cubic Cu₃TaSe₄ (110)/rhombohedral RbLaO₂ (101̄4) was studied in r2SCAN+rVV10, where its ideal work of separation (W_sep) equals 0.881 J/m2, its minimum interfacial distance equals 1.81 angstrom and its interface dipole equals 1.57 eV.
Within r2SCAN+rVV10, amorphous Al62Y31La7 oxide (remark: a learned potential made the glass; this method failed its lab check; its conductivities tend to be low) is found to have a thermal conductivity (Allen-Feldman, 100 K) of 0.442 W/(m·K), a thermal conductivity (Allen-Feldman, 150 K) of 0.645 W/(m·K), a thermal conductivity (Allen-Feldman, 200 K) of 0.794 W/(m·K), a thermal conductivity (Allen-Feldman, 250 K) of 0.902 W/(m·K), a thermal conductivity (Allen-Feldman, 400 K) of 1.08 W/(m·K) and a thermal conductivity (Allen-Feldman, 500 K) of 1.13 W/(m·K).
A Sn dopant on an In site in InSbSe₃ [Pnma] was studied in the study of a defect in HSE06 (with r2SCAN's lattice and size correction), where its acceptor transition level of the defect above the valence band maximum (HSE06) equals 1.38 eV, its distance of the deepest charge transition level from the closer band edge, calculated with HSE06 equals 0.39 eV and its tin donor binding energy below the conduction band edge with the HSE06 hybrid functional equals 0.39 eV.
Within r2SCAN, HfZr₂Ni₃PdAs₄ [Pm] is found to have a ħω_p of 1.01 eV, a root-mean-square Fermi velocity of 2.11 ×10⁵ m/s, an electrical resistivity times electron MFP of 110 ×10⁻¹⁶ Ω m², a lowest free-carrier plasma energy of 0.79 eV, a maximum plasma frequency of 1.11 eV and a resistivity × MFP along the best axis of 86.4 ×10⁻¹⁶ Ω m².
V₂CuAl [P2₁/m] was studied in r2SCAN, where its copper electric field gradient (V_zz) equals -2.40 ×10²¹ V/m², its asymmetry parameter of the electric field gradient at Cu equals 0.46, its Cu NQCC (absolute value) equals 12.7 MHz, its highest zero-field quadrupole resonance frequency of the Cu nuclei equals 6.59 MHz, its aluminum electric field gradient (V_zz) equals 1.08 ×10²¹ V/m² and its asymmetry parameter of the electric field gradient at Al equals 0.76.
ordered Zr₀.₂₅Ti₀.₇₅Se₂ [R3̄m] was studied in r2SCAN+rVV10, where its Fermi-level density of states equals 0.094 per eV per atom.
Within r2SCAN, AlGeP [R3m] is found to have a mass per unit volume of 3.38 g cm⁻³, an energy relative to competing phases of 67 meV/atom and an atomization energy per atom of 4.05 eV/atom.
Within r2SCAN+rVV10, CaLa₂N [R3̄m] is found to have a distance between the nearest lanthanum and nitrogen atoms of 2.59 angstrom and a d_NN(Ca–Ca) of 3.78 angstrom.
Within r2SCAN, LaCoAsN [P4/nmm] (remark: metallic, and in good metals electrons carry most of the heat) is found to have a Pugh's ductility index (B/G) of 1.83, a P-wave velocity V_P of 5.72 km s⁻¹, a transverse speed of sound of 3.22 km s⁻¹, a mean sound velocity v_m of 3.58 km s⁻¹, a Θ_D of 425 K and a minimum lattice thermal conductivity of 1.1 W/(m·K).
Within HSE06, Zn substituting for B in KBH4 [P42/nmc] (1 in 8) is found to have a calculated largest E_g near the Fermi energy of 4.919 eV, a calculated gap between the highest occupied and lowest unoccupied levels of 0.510 eV, a total spin magnetic moment of the cell of 1 μ_B and a maximum site-projected spin moment of 0.148 μ_B.
Cu₂InGe [P2₁/m] was studied in r2SCAN, where its incompressibility equals 80 GPa.
Within r2SCAN, HfTi3Rh2 [P4mm] is found to have an elastic modulus c11 of 283 GPa, an elastic modulus c12 of 107 GPa, an elastic modulus c13 of 124 GPa, an elastic modulus c33 of 232 GPa, an elastic modulus c44 of 93.4 GPa and an elastic modulus c66 of 75.7 GPa.
Within r2SCAN+rVV10, CsYBe₂Cl₈ [R3̄] is found to have a V/N of 25 Å³ per atom.
CrPd₂Pt [P4/mmm] was studied in r2SCAN, where its palladium electric field gradient (V_zz) equals -3.77 ×10²¹ V/m² and its asymmetry parameter of the electric field gradient at Pd equals 0.61.
amorphous Ge36Sb34Te30 was studied in r2SCAN+rVV10 (remark: a learned potential made the glass), where its mass density ρ_m equals 5.750 g cm⁻³, its tensile modulus equals 35.000 GPa, its average coordination number equals 3.183, its bond length (mean) equals 2.727 angstrom and its formation energy equals 0.098 eV/atom.
Within r2SCAN+rVV10, TiV₃Se₈ [R3̄m] is found to have a titanium electric field gradient (V_zz) of -3.56 ×10²¹ V/m², an asymmetry parameter of the electric field gradient at Ti of 0.00, a Ti NQCC (absolute value) of 21.3 MHz, a highest zero-field quadrupole resonance frequency of the Ti nuclei of 4.55 MHz, a vanadium electric field gradient (V_zz) of 3.83 ×10²¹ V/m² and an asymmetry parameter of the electric field gradient at V of 0.53.